1. Ge1 Nb1 (P2₁3), nitrogen interstitial: r2SCAN ΔV_rel(N_i) 9.5 Å3, Δμ_tot of the cell upon incorporation of a single N atom 0.00 μ_B